Simulation summary

With r²SCAN, we obtain for CsOsIrP₂ in I4̄m2 a cell volume (Z = 2) of 228.0 Å³ and a volume per atom of 22.80 Å³.
With PBEsol, we obtain for LaAgSb₂ in P4/nmm a unit-cell volume of 204.2 Å³, a number of formula units Z of 2 and a volume per atom of 25.52 Å³.
Calculations on HfV₂ in I4/mmm with r²SCAN yield a unit cell volume of 97.60 Å³ and a number of formula units Z of 2.
Calculations on rock-salt RbCl in Fm-3m with SCAN yield a cell volume of 283.8 Å³ and a number of formula units Z of 4.